When InPuSn2Cl8 (space group P-1) is calculated with r2SCAN+rVV10, the VB1–VB2 splitting in the spin channel of the VBM is 0.16 eV and the energy distance to the opposite-spin VBM is 0.65 eV.

When Bi4MnSe7 (space group Cm) is calculated with r2SCAN+rVV10, the VB1–VB2 splitting in the spin channel of the VBM is 0.13 eV.

We ran r2SCAN+U on Fe$_2$O$_5$Zr (space group Cmcm) and found that its VB1–VB2 splitting in the spin channel of the VBM is 0.00 eV.

We ran r2SCAN+rVV10 on HgNp$_3$Rb$_2$S$_8$ (space group R3m) and found that its VB1–VB2 splitting in the spin channel of the VBM is 0.01 eV.

We ran r2SCAN+rVV10 on CsRuSe2 (space group C2/c) and found that its VB1–VB2 splitting in the spin channel of the VBM is 0.14 eV.

We ran r2SCAN+U on double perovskite Ca$_2$CoO$_6$Te and found that its VB1–VB2 splitting in the spin channel of the VBM is 0.01 eV.

We ran r2SCAN+U on GaMnO$_5$Pa (space group C2/c) and found that its VB1–VB2 splitting in the spin channel of the VBM is 0.11 eV.

We ran r2SCAN+U+rVV10 on Br$_2$FTlV (space group P4/mmm) and found that its VB1–VB2 splitting in the spin channel of the VBM is 0.00 eV.

When Rb2UOCl5 (space group I4mm) is calculated with r2SCAN+U, the VB1–VB2 splitting in the spin channel of the VBM is 1.12 eV and the energy distance to the opposite-spin VBM is 1.06 eV.

When Ba$_3$O$_5$TeYb$_2$ (space group P4/mmm) is calculated with r2SCAN meta-GGA, the VB1–VB2 splitting in the spin channel of the VBM is 0.03 eV.

We ran r2SCAN+rVV10 on GdKMnS$_3$ (space group Cmcm) and found that its VB1–VB2 splitting in the spin channel of the VBM is 0.00 eV.

When CCoLi$_2$NaO$_7$P (space group P2$_1$) is calculated with r2SCAN+U, the VB1–VB2 splitting in the spin channel of the VBM is 0.03 eV.

We ran r2SCAN meta-GGA on Mg$_2$O$_4$Ru (space group P4$_1$22) and found that its VB1–VB2 splitting in the spin channel of the VBM is 0.00 eV.

We ran r2SCAN meta-GGA on Li$_4$O$_6$RuSb (space group C2) and found that its VB1–VB2 splitting in the spin channel of the VBM is 0.15 eV.

When Cl$_5$NpRb (space group C2/c) is calculated with r2SCAN+rVV10, the VB1–VB2 splitting in the spin channel of the VBM is 0.21 eV.

When CuMnNaSe$_2$ (space group P3m1) is calculated with r2SCAN meta-GGA, the VB1–VB2 splitting in the spin channel of the VBM is 0.00 eV.

When C28H28CoN2O6 (space group P-1) is calculated with r2SCAN+rVV10, the VB1–VB2 splitting in the spin channel of the VBM is 0.37 eV and the energy distance to the opposite-spin VBM is 0.35 eV.

When Ho$_7$I$_{12}$Pt (space group R$\bar{3}$) is calculated with r2SCAN+rVV10, the VB1–VB2 splitting in the spin channel of the VBM is 0.30 eV.

When Mg$_2$N$_4$ReSr (space group Pmn2$_1$) is calculated with r2SCAN meta-GGA, the VB1–VB2 splitting in the spin channel of the VBM is 0.00 eV.

When F$_7$RhY (space group P2$_1$/c) is calculated with r2SCAN meta-GGA, the VB1–VB2 splitting in the spin channel of the VBM is 0.00 eV.

We ran r2SCAN+U on KNiO$_4$Pa (space group Imma) and found that its VB1–VB2 splitting in the spin channel of the VBM is 0.00 eV.